Simulation summary

LiPrGe2 (space group Pnma) | r²SCAN | stiffness coefficient c<sub>44</sub> 54.3 GPa | stiffness coefficient c<sub>55</sub> 39.4 GPa | stiffness coefficient c<sub>66</sub> 62.5 GPa
MgCdSe2 (space group P3m1) | r2SCAN+rVV10 | stiffness coefficient c<sub>11</sub> 73.3 GPa | stiffness coefficient c<sub>12</sub> 44.8 GPa | stiffness coefficient c<sub>13</sub> 37.8 GPa | stiffness coefficient c<sub>33</sub> 80.9 GPa | stiffness coefficient c<sub>44</sub> 13.4 GPa | stiffness coefficient c<sub>14</sub> 0.1 GPa
La3SnO6 (space group R-3) | HSE06 | volume 17.4 Å³/atom
LaIr<sub>2</sub>In<sub>7</sub> (space group I4/mmm, no. 139), Mössbauer signal from 193Ir nuclei | r²SCAN | chemical isomer shift of Ir relative to iridium metal -0.19 mm/s
In<sub>2</sub>GaI<sub>8</sub> (space group C2/m, no. 12) | r2SCAN+rVV10 | electron m* at 3° relative to [101] 1.6 m0 | electron effective mass m<sub>e</sub>* along the b direction 2.8 m0 | electron effective mass at 28° from the c axis 11 m0
LiLa<sub>4</sub>MoTc<sub>2</sub>O<sub>12</sub> (space group P-1, no. 2), (-1 1 1) surface | r²SCAN (remark: may be polar) | γ<sub>surf</sub> 1.38 J m-2
Ba<sub>3</sub>FeN<sub>3</sub> (space group P6<sub>3</sub>/m, no. 176), (10-10) surface, outermost layer Ba, subsurface N, from the bulk band edges | HSE06 | surface electron affinity (EA) 1.58 eV
CoFeTe2 (space group Pc, no. 7) | r²SCAN | total magnetic moment per atom 0.00 μB/atom
Mg2BiSbN4 (space group Pmn21) | SevenNet-l3i5+D3(BJ) (machine-learned potential) (remark: doubtful: it relaxed to a cell whose proportions differ from the given one's by over 8%) | volume 14.9 Å³/atom
CrGeOS (space group R3m) | r2SCAN+rVV10 | N_3d(E<sub>F</sub>) of Cr in states/(eV·Cr atom) 0.56 | N_4s(E<sub>F</sub>) of Ge in states/(eV·Ge atom) 0.071 | N_4p(E<sub>F</sub>) of Ge in states/(eV·Ge atom) 0.28 | N_2p(E<sub>F</sub>) of O in states/(eV·O atom) 0.14 | N_3p(E<sub>F</sub>) of S in states/(eV·S atom) 0.11
Li<sub>2</sub>Ba<sub>2</sub>RuO<sub>6</sub> (space group C2/m, no. 12) | HSE06 | theoretical smallest direct band-gap energy E<sub>g</sub>,dir 1.13 eV
Y<sub>2</sub>Mn<sub>3</sub>FeAl<sub>4</sub>C<sub>2</sub> (space group Fmmm, no. 69) | LDA (remark: doubtful: it includes the strain energy of another functional's geometry) | YMn<sub>2</sub>Al<sub>2</sub>C–YFe<sub>2</sub>Al<sub>2</sub>C mixing energy (P4/mmm endmembers as reference) 0.481 meV per atom
MgHCl (space group P6<sub>3</sub>/mmc, no. 194), +1.5% biaxial strain in the (11-20) plane | B3LYP | theoretical band gap 4.61 eV
Sc<sub>4</sub>NS<sub>2</sub> (space group Cmmm, no. 65) | r²SCAN | real dielectric function ε<sub>1</sub>(633 nm) -1.6 | imaginary part of the dielectric function at 633 nm 10
SrCaP<sub>2</sub> (space group P-62m, no. 189) | r²SCAN | NLO coefficient d<sub>powder</sub> 2.32 pm/V | maximum SHG coefficient d for parallel pump and harmonic polarizations 3.36 pm/V | Miller's delta 0.011 pm/V
Cs2SCl4IBr (space group I4mm) | r²SCAN | static dielectric constant ε<sub>0</sub> 8.6
SrCoGa<sub>2</sub> (space group Cmcm, no. 63) | r²SCAN | occupation n_3d per Co atom 7.9 | DOS-weighted average of E − E<sub>F</sub> over occupied Co 3d states -2.04 eV | occupation n_4s per Ga atom 1.3 | DOS-weighted average of E − E<sub>F</sub> over occupied Ga 4s states -6.37 eV | occupation n_4p per Ga atom 2.5 | DOS-weighted average of E − E<sub>F</sub> over occupied Ga 4p states -2.72 eV
VBO<sub>4</sub> (space group I-4, no. 82) | HSE06 | theoretical band gap 4.50 eV
Hf2Ru (space group I4/mmm) | r²SCAN | mass density 13.81 g/cm3 | average nearest-neighbour interatomic distance 2.793 Å | unit-cell parameter a 3.243 Å | c lattice constant 10.47 Å | avg. NN distance at the Hf site (14 neighbors) 3.091 Å
CoSi<sub>2</sub>/Si(001) contact with a half-occupied Co interface layer and Ga dopant atoms on interfacial Si sites, 1.69×10¹⁴ per cm² | HSE06 (remark: an idealized interface; the same calculation in r2SCAN failed its lab check) | change in n-type Schottky barrier height (doped − undoped) 0.06 eV
K2NaYCl6 (space group P21/c) | r2SCAN+rVV10 | formation energy per atom -2.48 eV/atom
YPt4In (space group F-43m) | PBEsol | formation energy per atom -0.80 eV/atom
PtSi (space group I4/mcm, no. 140) | r²SCAN | ⟨q<sub>Bader</sub>⟩(Pt) -1.37 e | ⟨q<sub>Bader</sub>⟩(Si) 1.37 e
NiFeHfO<sub>5</sub> (space group Pca2<sub>1</sub>, no. 29) | r2SCAN+U | volume 10.9 Å³/atom